With r²SCAN, we obtain for the (01-1) face of Ba2UO2(PO4)2 (space group P-1) (outermost layer O, subsurface 2 O) an energy of filled surface states above the top of the valence band of 0.14 eV and an isotropic surface stress f (tensile positive) of 0.6 N/m.
With MS0, we obtain for TiVCo2P2 (space group P-4m2) a density of states N(E) averaged over approximately EF ± 0.2 eV of 0.285 states/eV per atom, a spin polarization around the Fermi energy of 89.58 % and a largest local magnetic moment (spin contribution) of 1.114 μ_B.
With PET-OMat-S (machine-learned potential), we obtain for Ba6SbP5 (space group P31m) a cell volume per atom of 35.7 Å3/atom.
With r2SCAN+rVV10, we obtain for MgV2O2F8 (space group C2/m) a V–O nearest-neighbor distance of 1.55 Å, a V–F nearest-neighbor distance of 1.80 Å and a Mg–F nearest-neighbor distance of 1.98 Å.